crystal & space group & system & method & result \\
\hline
Ta3Pt4Cu & Pmmm & on the lattice of Ta3Ru4Cu & r2SCAN & lowest optical phonon at the zone centre (negative if imaginary) -119.4 cm⁻¹ \\
RaNa$_{4}$P$_{2}$ & R-3m, no. 166 & - & r2SCAN & lowest optical phonon at the zone centre (negative if imaginary) 57.64 cm⁻¹ \\
BaHOBr & P6$_{3}$mc, no. 186 & - & HSE06 & lowest optical phonon at the zone centre (negative if imaginary) 22.02 cm⁻¹ \\
L12 Rh$_{3}$Zr & Pm-3m, no. 221 & - & LDA & lowest optical phonon at the zone centre (negative if imaginary) 161.8 cm⁻¹ \\
RhMoZrHf & P4mm, no. 99 & at 3 gigapascals & r2SCAN & lowest optical phonon at the zone centre (negative if imaginary) 94.24 cm⁻¹ \\
CoCeGe$_{3}$ & I4mm, no. 107 & - & PET-OMat-S (machine-learned potential) & lowest optical phonon at the zone centre (negative if imaginary) 96.70 cm⁻¹ \\
CdCaSrTeO$_{6}$ & Cm, no. 8 & at the lattice parameters of SrCaMgTeO$_{6}$ & PBEsol & lowest optical phonon at the zone centre (negative if imaginary) -30.99 cm⁻¹; mean electronic relative permittivity 4.194; long-wavelength refractive index (mean over directions) 2.048 \\
WGe$_{5}$C$_{6}$ & C222, no. 21 & at 3 gigapascals & r2SCAN & lowest optical phonon at the zone centre (negative if imaginary) 141.2 cm⁻¹ \\
SiS$_{2}$ & Pna2$_{1}$, no. 33 & biaxial ε$_{∥}$ = -0.75%, (001) plane & r2SCAN & lowest optical phonon at the zone centre (negative if imaginary) 95.88 cm⁻¹ \\
BeSe$_{2}$ & Pa-3, no. 205 & - & r2SCAN & lowest optical phonon at the zone centre (negative if imaginary) 109.8 cm⁻¹; birefringence (extraordinary less ordinary index) 0.000 \\
IrRhBaSi$_{2}$ & I-4m2, no. 119 & - & PET-OMat-S (machine-learned potential) & lowest optical phonon at the zone centre (negative if imaginary) 85.89 cm⁻¹ \\
HgZn3Se2Te2 & Cm & - & HSE06 & lowest optical phonon at the zone centre (negative if imaginary) 29.31 cm⁻¹ \\
AlPd$_{2}$Nb & P4/mmm, no. 123 & at 8 gigapascals & PBEsol & lowest optical phonon at the zone centre (negative if imaginary) 126.0 cm⁻¹ \\
GaSrSb & P3m1, no. 156 & - & BEEF-vdW & lowest optical phonon at the zone centre (negative if imaginary) 100.0 cm⁻¹ \\
tetragonal urea (CH$_{4}$N$_{2}$O) & - & - & rVV10 & lowest optical phonon at the zone centre (negative if imaginary) 38.61 cm⁻¹ \\
Al$_{3}$In$_{4}$As$_{2}$P$_{5}$ & R3m, no. 160 & - & r2SCAN & lowest optical phonon at the zone centre (negative if imaginary) 32.28 cm⁻¹ \\